Simulation summary

r2SCANh predicts that Sr2SnGe3(PO4)6 (space group Cc) has a formation energy of -2.41 eV per atom.
r2SCAN+rVV10 with HSE06 band edges predicts that a Ni3P (101)/TeO2 (101) stack (remark: this method failed a lab check: a barrier's change between two metals on one substrate) has an electron barrier of 2.13 eV and a hole barrier of 1.99 eV.